DFT results

Within PBEsol, CaPtIn6 (space group P4/mmm) is found to have a volume of the conventional unit cell of 199.0 Å³ and a number of atoms in the cell of 8.

Within vdW-DF3-opt1, NaIr2 (space group Fd-3m) is found to have a conventional cell volume (Z = 8) of 404.2 Å³.

ordered Hg0.5Zn0.5Se (space group P63mc) was studied in Stillinger-Weber (force field), where its volume of the conventional unit cell equals 202.2 Å³ and its number of atoms in the cell equals 8.

Within SevenNet-l3i5+D3(BJ) (machine-learned potential), CsAuO2 (space group C2/m) is found to have a unit-cell volume (Z = 2) of 166.0 Å³.

Within PBE, C5SiN8 (space group I-4) is found to have a volume of the unit cell (Z = 2) of 211.1 Å³.

AgAl (space group Cmcm) was studied in PET-OMAD-S (machine-learned potential), where its cell volume V (Z = 4) equals 131.6 Å³.

Hg (space group P63/mmc) was studied in PBE, where its volume of the unit cell (2 atoms) equals 62.58 Å³.

Within r2SCAN+SOC, Mg2GeSe4 (space group I-42m) is found to have a cell volume of 387.6 Å³, a number of formula units Z of 2 and a volume per atom of 27.69 Å³.

Within PBE, MgCdTe2 (space group R3m) is found to have a unit cell volume (hexagonal axes) of 848.5 Å³, a number of formula units Z of 6 and a volume per atom of 35.35 Å³.

Within r2SCAN+rVV10, KEuPO4 (space group P21/m) is found to have a conventional cell volume (14 atoms) of 218.5 Å³ and a volume per atom of 15.61 Å³.

Within PET-OMat-S (machine-learned potential), Ca2Ni3Au (space group R-3m) is found to have a unit-cell volume (hexagonal axes) of 303.6 Å³ and a number of formula units Z of 3.

Gd5Cr3O12 (space group P-1) was studied in r2SCAN+U, where its unit-cell volume (20 atoms) equals 243.2 Å³ and its volume per atom equals 12.16 Å³.

Within PBEsol, Ag12Bi3Sn (space group P4/mmm) is found to have a unit-cell volume (Z = 1) of 308.4 Å³.

WIrAl2 (space group P4/nmm) was studied in r²SCAN, where its unit cell volume (8 atoms) equals 116.2 Å³.

Within r2SCAN+rVV10, Ba3BiO3Br3 (space group Pnma) is found to have a unit cell volume of 1090 Å³, a number of atoms in the cell of 40 and a volume per atom of 27.25 Å³.

TaWSiC3 (space group P3m1) was studied in HSE06, where its unit cell volume equals 73.70 Å³, its number of formula units Z equals 1 and its volume per atom equals 12.28 Å³.

RbLi2SbBr6 (space group R-3) was studied in SCAN+rVV10, where its cell volume (hexagonal axes, Z = 3) equals 995.5 Å³.

Within r²SCAN, MgB2C2 (space group Cmce) is found to have a unit cell volume (Z = 16) of 760.8 Å³.

Within MACE-MPA-0 (machine-learned potential), KNaPd4O6 (space group R3m) is found to have a unit-cell volume (hexagonal axes) of 596.9 Å³ and a number of atoms in the cell of 36.

YbMg2Sb2 (space group P-3m1) was studied in PBEsol, where its volume of the unit cell equals 137.2 Å³ and its number of formula units Z equals 1.

RhCo4 (space group R-3m) was studied in PBEsol, where its unit-cell volume (hexagonal axes, Z = 3) equals 168.9 Å³ and its volume per atom equals 11.26 Å³.

Within PBEsol, Heusler HfCo2Sn is found to have a conventional cell volume (Z = 4) of 234.7 Å³.

Pb3HgVP4 (space group P-43m) was studied in PBEsol, where its unit-cell volume equals 240.0 Å³ and its number of formula units Z equals 1.

Within r²SCAN, La2Ge3 (space group Immm) is found to have a unit cell volume of 251.6 Å³, a number of formula units Z of 2 and a volume per atom of 25.16 Å³.